First-principles data

## trigonal InScTe$_{2}$ [P-3m1]
r2SCAN+rVV10 results
total magnetic moment: 0.00 μB/formula unit

## RbTlMn2Br8 [P-3]
r2SCAN+U+rVV10 results
total magnetic moment: 0.00 μB/formula unit

## tetragonal CuPt$_{3}$Co$_{2}$ [P4/mmm]
DFT-LDA results
total magnetic moment: 4.70 μB/formula unit

## monoclinic AgLiSb$_{2}$Se$_{4}$ [P2$_{1}$/m]
r2SCAN meta-GGA results
total magnetic moment: 0.00 μB/formula unit